DFT results

formula  symmetry  system  method  remark  result
TlTmTe2  R-3m  -  r2SCAN+rVV10  -  C11 67.9 GPa; C12 18.0 GPa; C13 26.0 GPa; C33 61.6 GPa; C44 30.4 GPa; C14 13.0 GPa
RuBi4Cl2  I4/m  -  r2SCAN+rVV10  -  Bader partial charge averaged over Ru sites -0.58 e; Bader partial charge averaged over Bi sites 0.48 e; Bader partial charge averaged over Cl sites -0.67 e
rhombohedral Fe₂Ni₂Ga  R3̄m  -  r2SCAN + SOC  -  orbital moment of Fe with magnetisation in the [0.02 −0.02 1] direction 0.039 Bohr magnetons; orbital moment of Ni with magnetisation in the [0.02 −0.02 1] direction 0.040 Bohr magnetons; Fe orbital moment for magnetization along [110] 0.037 Bohr magnetons; Ni orbital moment for magnetization along [110] 0.040 Bohr magnetons
orthorhombic Au₅Zn₃  Immm  -  r2SCAN  -  volume 16.2 A^3/atom
tetragonal ThAsTe  P4/nmm  -  r2SCAN+rVV10  -  interband part of Im ε(ω) at a photon energy of 3 eV 11; interband part of Im ε(ω) at a photon energy of 5 eV 11
I-42d ZnSnP2(100) on F-43m AlP(100), fit 2  -  -  r2SCAN+rVV10 with HSE06 band edges  not checked against measurements  valence band discontinuity ΔEv (positive if higher in the film) 0.74 eV; conduction band discontinuity ΔEc (positive if higher in the film) 0.19 eV
monoclinic La₈Nb₇VO₃₂  P2  -  r2SCAN+rVV10  -  incompressibility 119 GPa
tetragonal Cu₂BeGeS₄(001)  I4̄2m  -  r2SCAN  -  specific surface energy 0.65 J m⁻²
SnSe  -  2D form, +1.5% in-plane biaxial strain  PBEsol  -  theoretical smallest valence-to-conduction band gap at the same k-point 0.803 eV
tetragonal CsCeF₆  P4₂/m  -  r2SCAN + SOC  -  magnetic anisotropy energy density -0.0026 MJ/m³; MAE -0.0014 meV per magnetic atom; spin contribution to the magnetization 0.07 T
In6IrO12  R-3  -  r2SCAN and HSE06  -  frequency of the most intense IR-active phonon 379 cm-1; integrated IR intensity (strongest peak) 3951 km/mol; sum of IR intensities 19325 km/mol; maximum polar LO phonon wavenumber 695 cm-1
hexagonal WRhP₂  P6₃/mmc  -  r2SCAN  -  mean W Bader volume 14.1 Å3; mean Rh Bader volume 14.2 Å3; mean P Bader volume 14.8 Å3
PtZn2Ga  C2/m  -  r2SCAN  -  Pt 5d electron count per atom (filled states) 9.2; band center ε_5d − EF of occupied Pt states -4.08 eV; Zn 3d electron count per atom (filled states) 10; band center ε_3d − EF of occupied Zn states -7.74 eV; Ga 4s electron count per atom (filled states) 1.3; band center ε_4s − EF of occupied Ga states -7.40 eV
orthorhombic WCrAl  Pnma  -  r2SCAN + SOC  -  magnetic anisotropy energy density 1.53 MJ/m³; MAE 0.41 meV per magnetic atom
BiS2  C2/m  -  r2SCAN+rVV10 shifted to the HSE06 gap  -  refractive index at 589 nm nearly normal to the ab plane 3.17; refractive index at 589 nm in a direction 9° from the a axis 3.63; refractive index along the b axis at 589 nm 3.83
cubic BP  -  -  r2SCAN's bands and phonons, by Fröhlich's formula  -  Fröhlich α (electron or hole, whichever is larger) with r2SCAN phonons 0.0